* β-Cu₂P₂O₇: DFT-PBE (remark: other calculations of this phase find no net moment) total spin moment 1.91 μB/formula unit
* Al₅Co₃ (space group No. 229): r2SCAN+rVV10 (remark: another spin order may be lower) total spin moment 1.87 μB/formula unit
* Mn4CN (space group Fdd2): DFT (LDA) (remark: another spin order may be lower) total spin moment 7.45 μB/formula unit
* Ca₂SnS₄ (space group No. 11): r2SCAN+rVV10 total spin moment 0.00 μB/formula unit
* V₄Fe₅CoAl₂ (space group No. 139): AM05 (remark: another spin order may be lower) total spin moment 2.66 μB/formula unit
* TaCo₃CuAs₄ (space group No. 6): r2SCAN+rVV10 (remark: the magnetic order is undecided) total spin moment 0.62 μB/formula unit
* CsRbH₂Br₄ (space group No. 12): r2SCAN+rVV10 total spin moment 0.00 μB/formula unit
* LaCo₂B₂ (space group No. 139): DFT-PBE total spin moment 0.00 μB/formula unit